## Mg₅PaN₅ (C2/m, No. 12)
hybrid DFT (HSE06) results
theoretical E_gap: 0.74 eV

## KNa4SbO5 (C2/m)
DFT (r2SCAN) results
theoretical E_gap: 1.92 eV

## CaCN₂ (R3̄m, No. 166)
GW (G₀W₀@r2SCAN) results
theoretical E_gap: 5.93 eV

## Rb₄Ge(P₂Se₆)₂ (Pca2₁, No. 29)
r2SCAN+D3 results
theoretical E_gap: 1.72 eV
experiment: Rb4Ge(P2Se6)2 (orthorhombic): band gap = 2.0 eV

## HfSnS₄ (P3m1, No. 156)
HSE06+D3 results
theoretical E_gap: 2.06 eV

## Li₃OsCl₈ (C222, No. 21)
hybrid DFT (HSE06) results
theoretical E_gap: 1.48 eV

## RbMgInF₆ (Imma, No. 74)
hybrid DFT (HSE06) results
theoretical E_gap: 6.90 eV

## Fe2CoPtN (P4/mmm)
hybrid DFT (HSE06) results
theoretical E_gap: 0.00 eV

## Sr₄Au₄As₃P (Imm2, No. 44), (001) in-plane biaxial strain of -1%
hybrid DFT (HSE06) results
theoretical E_gap: 0.68 eV

## Ba₃MgRuIrO₉ (P3̄m1, No. 164)
hybrid DFT (HSE06) results
theoretical E_gap: 1.33 eV

## Y₃Ni₄In₂ (C2/m, No. 12)
DFT (r2SCAN) results
theoretical E_gap: 0.00 eV

## CdO₀.₀₂₃Se₀.₉₇₇ (P6₃mc, No. 186), chemically disordered alloy
hybrid DFT (HSE06) results
theoretical E_gap: 1.49 eV

## MgGa₂GeO₆ (R3, No. 146)
hybrid DFT (HSE06) results
theoretical E_gap: 4.82 eV

## Rh₃Pt (I4/mmm, No. 139)
hybrid DFT (HSE06) results
theoretical E_gap: 0.00 eV

## Li₂CdSnTe₄ (I4̄2m, No. 121)
HISS results
theoretical E_gap: 1.95 eV

## TaReTe₄ (Pmmn, No. 59)
hybrid DFT (HSE06) results
theoretical E_gap: 0.98 eV